Calculated properties

With r2SCAN with the RPA's correction, we obtain for a neutral O vacancy in VSiO3 (C2/c) a formation energy of a neutral O vacancy including the random phase approximation correction of 5.62 eV.